Calculated properties

With r2SCAN meta-GGA, we obtain for Pb on amorphous Al2O3 (remark: a learned potential made the glass; this method failed a lab check: effective work function on HfO₂) a metal gate effective work function of 4.157 eV.
With r2SCAN meta-GGA, we obtain for crystalline Ru3Al on amorphous HfSiO4 with 2 O/nm² between them (remark: a learned potential made the glass; this method failed its lab check) a metal gate effective work function of 4.846 eV.
With r2SCAN meta-GGA, we obtain for In on a HfSiO4 substrate (remark: a learned potential made the glass; this method failed a lab check: effective work function on HfO₂) a metal gate effective work function of 4.242 eV.
With r2SCAN meta-GGA, we obtain for AlCd on amorphous Al2O3 (remark: a learned potential made the glass; this method failed a lab check: effective work function on HfO₂) a metal gate effective work function of 3.68 eV.
Calculations on crystalline Nb3ZrN4 on an Al2O3 substrate with r2SCAN meta-GGA (remark: a learned potential made the glass; this method failed its lab check) yield a metal gate effective work function of 5.050 eV.
With r2SCAN meta-GGA, we obtain for Nb3Ta on a SiO2 substrate (remark: a learned potential made the glass) a metal gate effective work function of 3.895 eV and a metal work function after separation from the dielectric of 3.839 eV.
With r2SCAN meta-GGA, we obtain for crystalline Mo3AlC4 on an Al2O3 substrate, with 2 interfacial O atoms per nm² (remark: a learned potential made the glass; this method failed its lab check) a metal gate effective work function of 3.981 eV.
Calculations on Rh3W on a SiO2 substrate with r2SCAN meta-GGA (remark: a learned potential made the glass) yield a metal gate effective work function of 4.357 eV, a metal work function after separation from the dielectric of 4.540 eV and a rigid work of separation of 0.693 J/m2.
With r2SCAN meta-GGA, we obtain for WSi on amorphous Al2O3 (remark: a learned potential made the glass; this method failed a lab check: effective work function on HfO₂) a metal gate effective work function of 4.170 eV.